With DFT-LDA, we obtain for tetragonal Sr2RbCsAs2 (space group P4mm, #99) a heat of formation of -0.83 eV atom⁻¹.

Calculations on monoclinic TaCr2Se6 (space group C2/m, #12) with r2SCAN+rVV10 yield a heat of formation of -0.78 eV atom⁻¹.

With r2SCAN meta-GGA, we obtain for Cu5InO4 (space group P2/c) a heat of formation of -0.79 eV atom⁻¹.

Calculations on trigonal CaO2H2 (space group P-3m1, #164) with revPBE yield a heat of formation of -1.77 eV atom⁻¹. Measurements on it find a formation enthalpy of -986 kJ/mol (298 K).

Calculations on monoclinic Ga8Mg3Li2O16 (space group Pm, #6) (non-spin-polarized) with r2SCAN meta-GGA yield a heat of formation of -2.27 eV atom⁻¹.

Calculations on BaPbHfZrO6 (space group Cm) with SevenNet-l3i5 (machine-learned potential) yield a heat of formation of -2.90 eV atom⁻¹.

With r2SCAN meta-GGA, we obtain for hexagonal PtTi6Sb2 (space group P-62m, #189) a heat of formation of -0.61 eV atom⁻¹.

Calculations on rhombohedral MoTeS (space group R3m, #160) with r2SCAN+rVV10 yield a heat of formation of -0.59 eV atom⁻¹.

With r2SCAN meta-GGA, we obtain for orthorhombic CuRaO2 (space group Cmcm, #63) a heat of formation of -1.75 eV atom⁻¹.

With r2SCAN+U, we obtain for orthorhombic NiCu2TeO6 (space group Ibca, #73) a heat of formation of -1.05 eV atom⁻¹.

Calculations on orthorhombic Hf2ScKO6 (space group Imm2, #44) with revTPSS (remark: doubtful: it includes the strain energy of another functional's geometry) yield a heat of formation of -3.19 eV atom⁻¹.

With r2SCAN meta-GGA, we obtain for tetragonal CuCaBN (space group P4/nmm, #129) a heat of formation of -0.78 eV atom⁻¹.

Calculations on In2SnBi (space group P4/mmm) with r2SCAN+rVV10 yield a heat of formation of 0.09 eV atom⁻¹.

Calculations on PuCo2Si2 (space group I4/mmm) with r2SCAN meta-GGA yield a heat of formation of -0.63 eV atom⁻¹.

With r2SCAN+rVV10, we obtain for α-SrSiO3 (space group C2/c, #15) a heat of formation of -3.31 eV atom⁻¹. In the lab, it shows a formation enthalpy of -1633.9 kJ/mol (298 K).

With r2SCAN+D4, we obtain for Ba2HgS5 (space group Pnma) a heat of formation of -1.37 eV atom⁻¹.